* La2GaSbO7 (space group Imma): r2SCAN rms vibrational amplitude of lanthanum along a single axis at T = 0 K 0.034 angstrom, rms vibrational amplitude of gallium along a single axis at T = 0 K 0.038 angstrom, rms vibrational amplitude of antimony along a single axis at T = 0 K 0.028 angstrom, rms vibrational amplitude of oxygen along a single axis at T = 0 K 0.055 angstrom
* KSn(C2O4)F (space group P21/c): r2SCAN+rVV10 rms vibrational amplitude of potassium along a single axis at T = 0 K 0.063 angstrom, rms vibrational amplitude of tin along a single axis at T = 0 K 0.044 angstrom, rms vibrational amplitude of carbon along a single axis at T = 0 K 0.059 angstrom, rms vibrational amplitude of oxygen along a single axis at T = 0 K 0.071 angstrom, rms vibrational amplitude of fluorine along a single axis at T = 0 K 0.073 angstrom
* KSrVO4 (space group P2_12_12_1): r2SCAN rms vibrational amplitude of potassium along a single axis at T = 0 K 0.059 angstrom, rms vibrational amplitude of strontium along a single axis at T = 0 K 0.041 angstrom, rms vibrational amplitude of vanadium along a single axis at T = 0 K 0.039 angstrom, rms vibrational amplitude of oxygen along a single axis at T = 0 K 0.066 angstrom
* Rb2PbThSe4 (space group P2/m): r2SCAN+rVV10 rms vibrational amplitude of rubidium along a single axis at T = 0 K 0.053 angstrom, rms vibrational amplitude of lead along a single axis at T = 0 K 0.040 angstrom, rms vibrational amplitude of thorium along a single axis at T = 0 K 0.032 angstrom, rms vibrational amplitude of selenium along a single axis at T = 0 K 0.045 angstrom
* MgNiSi2O6 (space group C2/c): r2SCAN+U rms vibrational amplitude of magnesium along a single axis at T = 0 K 0.052 angstrom, rms vibrational amplitude of nickel along a single axis at T = 0 K 0.038 angstrom, rms vibrational amplitude of silicon along a single axis at T = 0 K 0.039 angstrom, rms vibrational amplitude of oxygen along a single axis at T = 0 K 0.052 angstrom
* sodalite-type Sr4Al6O12Te: r2SCAN rms vibrational amplitude of strontium along a single axis at T = 0 K 0.045 angstrom, rms vibrational amplitude of aluminum along a single axis at T = 0 K 0.043 angstrom, rms vibrational amplitude of oxygen along a single axis at T = 0 K 0.061 angstrom, rms vibrational amplitude of tellurium along a single axis at T = 0 K 0.049 angstrom
* Sr4Cu2O7 (space group P2_1/c): r2SCAN rms vibrational amplitude of strontium along a single axis at T = 0 K 0.039 angstrom, rms vibrational amplitude of copper along a single axis at T = 0 K 0.036 angstrom, rms vibrational amplitude of oxygen along a single axis at T = 0 K 0.059 angstrom
* NaS2 (space group I-42d): r2SCAN rms vibrational amplitude of sodium along a single axis at T = 0 K 0.081 angstrom, rms vibrational amplitude of sulfur along a single axis at T = 0 K 0.064 angstrom
* La3FeO6 (space group Cmc2_1): r2SCAN+U rms vibrational amplitude of lanthanum along a single axis at T = 0 K 0.033 angstrom, rms vibrational amplitude of iron along a single axis at T = 0 K 0.040 angstrom, rms vibrational amplitude of oxygen along a single axis at T = 0 K 0.060 angstrom
* Na3SbS3 (space group P2_13): r2SCAN rms vibrational amplitude of sodium along a single axis at T = 0 K 0.078 angstrom, rms vibrational amplitude of antimony along a single axis at T = 0 K 0.043 angstrom, rms vibrational amplitude of sulfur along a single axis at T = 0 K 0.063 angstrom
* BaSb (space group P-62m): r2SCAN+rVV10 rms vibrational amplitude of barium along a single axis at T = 0 K 0.042 angstrom, rms vibrational amplitude of antimony along a single axis at T = 0 K 0.043 angstrom
* CaInF3 (space group R3m): r2SCAN rms vibrational amplitude of calcium along a single axis at T = 0 K 0.049 angstrom, rms vibrational amplitude of indium along a single axis at T = 0 K 0.049 angstrom, rms vibrational amplitude of fluorine along a single axis at T = 0 K 0.073 angstrom